{"compound": "Mg2Ru2Sn", "system": "(100)-oriented film, slab thickness of about 10 Å, indexed in the ordered cell, Mg atoms nearest the surface replaced with Ag", "method": "HISS", "theoretical bandgap [eV]": 0.00}
{"compound": "Ca3Si2C2", "space_group": "Cmcm", "method": "HSE06", "theoretical bandgap [eV]": 0.00}
{"compound": "La2CoAgGa", "space_group": "P2_1/m", "method": "r2SCAN", "theoretical bandgap [eV]": 0.00}
{"compound": "Al2InBNP3", "space_group": "Cm", "method": "GW (G₀W₀@HSE06)", "theoretical bandgap [eV]": 1.04}
{"compound": "O3-NaScO2", "method": "DSH", "theoretical bandgap [eV]": 7.62}
{"compound": "AgHf2S4", "space_group": "Fd-3m", "method": "HSE06", "theoretical bandgap [eV]": 0.00}
{"compound": "FePt3", "space_group": "P6_3/mmc", "system": "(10-11) surface, 9.7 Å slab", "method": "HSE06", "theoretical bandgap [eV]": 0.00}
{"compound": "Y2PtIn3", "space_group": "Pmm2", "method": "r2SCAN", "theoretical bandgap [eV]": 0.00}